DFT results

crystal & theory & remark & result \\
\hline
cubic YNiSb (110) on top of tetragonal La2O2Te (103) & r²SCAN+rVV10 & - & work of separation 0.94 J/m2; d_min (film–substrate) 2.23 Å; interfacial dipole energy 0.50 eV \\
trigonal MgI2 (0001) on top of rhombohedral RbSmS2 (0001) & r²SCAN+rVV10 & - & work of separation 0.150 J/m2; d_min (film–substrate) 3.82 Å; interfacial dipole energy 0.515 eV \\
P63/mmc SrCuAs(0001) on R3m InGaZnO4(11-20) & r²SCAN+rVV10 & - & work of separation 1.22 J/m2; d_min (film–substrate) 2.32 Å; interfacial dipole energy -2.48 eV \\
hexagonal MoTe2 (0001) on top of orthorhombic Pb3O4 (110) & r²SCAN+rVV10 & - & work of separation 0.314 J/m2; d_min (film–substrate) 3.57 Å; interfacial dipole energy 0.0738 eV \\
orthorhombic ZnGeN2 (100) on top of hexagonal BN (0001) & r²SCAN+rVV10 & - & work of separation 0.45 J/m2; d_min (film–substrate) 1.68 Å; interfacial dipole energy 0.25 eV \\
cubic Bi4Si3O12 (100) on top of hexagonal BeO (11-20) & r²SCAN+rVV10 & - & work of separation 0.82 J/m2; d_min (film–substrate) 1.58 Å; interfacial dipole energy -0.64 eV \\
cubic Al (111) on top of cubic GaP (111)B, coincidence cell 2 & r²SCAN+rVV10 & this method failed a lab check: work of separation & work of separation 1.28 J/m2 \\
P63/mmc LiO(0001) on P63/mmc MoTe2(0001) & r²SCAN+rVV10 & - & work of separation 0.371 J/m2; d_min (film–substrate) 3.00 Å; interfacial dipole energy -1.21 eV \\
hexagonal WC (10-10) on top of hexagonal Ru (10-10) & r²SCAN+rVV10 & - & work of separation 5.42 J/m2; d_min (film–substrate) 1.90 Å; Φ(WC) − Φ(Ru) 0.848 eV \\
trigonal La2O3 (0001) on top of cubic GaAs (111)B & r²SCAN+rVV10 & - & work of separation 0.995 J/m2; d_min (film–substrate) 1.81 Å; interfacial dipole energy -1.01 eV \\
cubic Cr3Si (110) on top of cubic Cu (100), coincidence cell 3 & r²SCAN+rVV10 & - & work of separation 4.18 J/m2; d_min (film–substrate) 2.34 Å; Φ(Cr3Si) − Φ(Cu) -0.463 eV \\
Fm-3m TiN(100) on P212121 KAs(001) & r²SCAN+rVV10 & this method failed a lab check: work of separation & work of separation 0.391 J/m2 \\
cubic PdCu3 (100) on top of cubic BaSnO3 (100) & r²SCAN+rVV10 & this method failed a lab check: work of separation & work of separation 1.86 J/m2 \\
trigonal Te (10-10) on top of triclinic HfZrO4 (110) [baddeleyite (110)] & r²SCAN+rVV10 & - & work of separation 0.45 J/m2; d_min (film–substrate) 2.70 Å; interfacial dipole energy 0.12 eV \\
rhombohedral Y2C (0001) on top of rhombohedral SrCN2 (01-12) & r²SCAN+rVV10 & this method failed a lab check: work of separation & work of separation 0.87 J/m2 \\
orthorhombic NiB (010) on top of cubic SrSe (100) & r²SCAN+rVV10 & this method failed a lab check: work of separation & work of separation 0.808 J/m2 \\
tetragonal InPS4 (100) on top of orthorhombic CaCl2 (110) & r²SCAN+rVV10 & - & work of separation 0.44 J/m2; d_min (film–substrate) 2.49 Å; interfacial dipole energy 0.02 eV \\
orthorhombic BeSiN2 (100) on top of monoclinic Ga2O3 (100) & r²SCAN+rVV10 & - & work of separation 1.63 J/m2; d_min (film–substrate) 1.70 Å; interfacial dipole energy 0.681 eV \\
tetragonal AgInTe2 (110) on top of cubic InSb (110) & r²SCAN+rVV10 & - & work of separation 0.91 J/m2; closest approach of atoms across the junction 2.70 Å; dipole at the interface 0.26 eV \\
hexagonal NdGa2 (10-11) on top of W (100) (Im-3m) & r²SCAN+rVV10 & - & work of separation 3.47 J/m2; d_min (film–substrate) 2.52 Å; Φ(NdGa2) − Φ(W) -0.49 eV \\
tetragonal MoO2 (001) on top of orthorhombic GeS (001) & r²SCAN+rVV10 & this method failed a lab check: work of separation & work of separation 0.77 J/m2 \\
Pnma Ni2Si(001) on Pm-3m RuAl(111), fit 4 & r²SCAN+rVV10 & - & work of separation 5.16 J/m2; d_min (film–substrate) 2.31 Å; Φ(Ni2Si) − Φ(RuAl) 0.418 eV \\
Cu (001)/MgB-terminated MgB2 (10−14) (aluminium diboride structure) stack & r²SCAN+rVV10 & - & work of separation 2.58 J/m2; work of adhesion (limited to the metal's work of cohesion) 2.58 J/m2; wetting angle 74 deg; interfacial distance 1.43 Å \\
cubic ThP (100) on top of tetragonal BaWO4 (001) & r²SCAN+rVV10 & this method failed a lab check: work of separation & work of separation 1.10 J/m2 \\
cubic ZnSe2 (100) on top of cubic GaN (100) & r²SCAN+rVV10 & - & work of separation 2.77 J/m2; d_min (film–substrate) 2.05 Å; interfacial dipole energy -1.39 eV \\
rhombohedral RbNdO2 (10-14) on top of cubic LaAlO3 (100) & r²SCAN+rVV10 & - & work of separation 2.85 J/m2; d_min (film–substrate) 1.82 Å; interfacial dipole energy -2.44 eV \\
cubic LaSe (100) on top of orthorhombic YF3 (010) & r²SCAN+rVV10 & this method failed a lab check: work of separation & work of separation 0.57 J/m2 \\
orthorhombic CuSbS2 (001) on top of rhombohedral Bi2Se3 (0001) & r²SCAN+rVV10 & - & work of separation 0.33 J/m2; d_min (film–substrate) 3.38 Å; interfacial dipole energy -0.37 eV \\
tetragonal CuAlS2 (101) on top of tetragonal BaSrTi2O6 (100) [perovskite (110)] & r²SCAN+rVV10 & - & work of separation 1.46 J/m2; d_min (film–substrate) 1.76 Å; interfacial dipole energy 1.76 eV \\
orthorhombic ZnGeN2 (010) on top of cubic SrMnO3 (100) & r²SCAN+rVV10 & - & work of separation 3.09 J/m2; d_min (film–substrate) 1.87 Å; interfacial dipole energy -0.74 eV \\
cubic YPt3 (100) on top of tetragonal Ba2CaWO6 (001) & r²SCAN+rVV10 & this method failed a lab check: work of separation & work of separation 2.21 J/m2 \\
cubic MgO (100) on top of orthorhombic BaZnOS (010) & r²SCAN+rVV10 & - & work of separation 0.36 J/m2; d_min (film–substrate) 2.81 Å; interfacial dipole energy -0.21 eV \\